DFT results

Compound  Space group  Functional  Remark  Cell volume V (24 atoms) [Å³]
Mn-Ni-Ga compound MnNi5Ga6  Immm  r²SCAN  not the ground state; doubtful: it relaxed to a cell whose proportions differ from the given one's by over 8%  295.4